DFT results

r2SCAN predicts that Sm2MnRu2RhSi4 (C222) has a unit cell volume of 335.4 Å³, a number of atoms in the cell of 20 and a volume per atom of 16.77 Å³.

r2SCAN predicts that Pt2Pd3Si4 (P3m1) has a unit cell volume of 145.3 Å³, a number of atoms in the cell of 9 and a volume per atom of 16.15 Å³.

r2SCAN+rVV10 gives AgBi2Te4 (R-3m) a unit cell volume (hexagonal axes) of 3955 Å³ and a number of atoms in the cell of 126.

PBEsol gives gallium niobate (GaNbO4) (P21/c) a unit cell volume of 118.9 Å³ and a number of formula units Z of 2.

HSE06 predicts that Cr3WO6 (R3) has a unit cell volume (hexagonal axes, Z = 3) of 302.1 Å³.

r2SCAN+U predicts that Fe2O3 (Cmc21) has a unit cell volume of 427.2 Å³ and a number of atoms in the cell of 40.

PBEsol predicts that Nb2WMoO8 (Pmmm) has a unit cell volume of 135.6 Å³, a number of atoms in the cell of 12 and a volume per atom of 11.30 Å³.

r2SCAN predicts that Zr6CoTl2 (P-62m) has a unit cell volume of 195.6 Å³ and a number of atoms in the cell of 9.